First-principles data

the interface of Al0.1875Ga0.8125As0.75P0.25 with Al0.625Ga0.375As, coherently strained to (110)-oriented GaAs was studied in HSE06+SOC, where its conduction-band edge of the second layer above that of the first layer equals 0.101 eV, its valence-band edge of the first layer above that of the second layer equals 0.159 eV, its calculated Eg(first layer) equals 1.692 eV and its calculated Eg(second layer) equals 1.952 eV. Within HSE06+SOC, the interface of In0.1875Al0.5Ga0.3125As with GaAs, coherently strained to (110)-oriented GaAs is found to have a conduction-band edge of the second layer above that of the first layer of -0.265 eV, a valence-band edge of the first layer above that of the second layer of -0.171 eV, a calculated Eg(first layer) of 1.74 eV and a calculated Eg(second layer) of 1.30 eV. Within HSE06+SOC, the interface of In0.1875Ga0.8125Sb with In0.5Al0.0625Ga0.4375As0.375Sb0.625, coherently strained to (001)-oriented InAs is found to have a conduction-band edge of the second layer above that of the first layer of -0.290 eV, a valence-band edge of the first layer above that of the second layer of 0.225 eV, a calculated Eg(first layer) of 0.439 eV and a calculated Eg(second layer) of 0.373 eV. Zn0.375Cd0.625Se/Zn0.3125Cd0.125Mg0.5625S0.375Se0.625 on InP(001) was studied in HSE06+SOC, where its conduction-band edge of the second layer above that of the first layer equals 0.739 eV, its valence-band edge of the first layer above that of the second layer equals 0.544 eV, its calculated Eg(first layer) equals 1.62 eV and its calculated Eg(second layer) equals 2.90 eV. the interface of LaGa0.5Sc0.5O3 with BiAl0.25Sc0.75O3, coherently strained to (001)-oriented SrTiO3 was studied in a dielectric-dependent hybrid+SOC (remark: this method failed a lab check: barrier for electrons), where its conduction-band edge of the second layer above that of the first layer equals -2.197 eV. the interface of Ba0.5Pb0.5Zr0.25Ti0.75O3 with K0.5Ag0.5SbO3, coherently strained to (001)-oriented SrTiO3 was studied in a dielectric-dependent hybrid+SOC (remark: this method failed a lab check: barrier for electrons), where its conduction-band edge of the second layer above that of the first layer equals -1.737 eV. When the interface of AlP with GaP (zincblende) is measured, the valence band offset is 0.55 eV (GaP's edge is the higher). Within HSE06+SOC, the interface of AlP with GaP, coherently strained to (001)-oriented Al0.1875Ga0.8125P is found to have a conduction-band edge of the second layer above that of the first layer of 0.596 eV, a valence-band edge of the first layer above that of the second layer of -0.603 eV, a calculated Eg(first layer) of 2.21 eV and a calculated Eg(second layer) of 2.21 eV. the interface of GaAs with AlAs0.875Sb0.125, coherently strained to (001)-oriented GaAs was studied in HSE06+SOC, where its conduction-band edge of the second layer above that of the first layer equals 0.031 eV, its valence-band edge of the first layer above that of the second layer equals 0.289 eV, its calculated Eg(first layer) equals 1.304 eV and its calculated Eg(second layer) equals 1.624 eV.